Simulation summary

Mg3Zn2CdSe3Te3 (Cm) was studied in optB88-vdW, where its cell volume equals 698.3 Å³ and its number of atoms in the cell equals 24.
KAlBiH (P3m1) was studied in r2SCAN+D3(BJ), where its cell volume equals 102.7 Å³ and its number of formula units Z equals 1.